First-principles data

Formula  Space group  Theory  Phonon-limited resistivity at 77 K from the Ziman formula (r2SCAN, including any spin-orbit correction) [μΩ cm]
cubic ScHf3N4  Pm-3m, No. 221  the Boltzmann equation for a metal (r2SCAN, scaled by Ziman's formula, with PBEsol's spin-orbit correction)  1.40